BSiPN4 (#146) / PBEsol / hole conductivity effective mass (directional harmonic mean): 1.144 m0
Al4PBiSb2 (#121) / PBEsol / hole conductivity effective mass (directional harmonic mean): 0.155 m0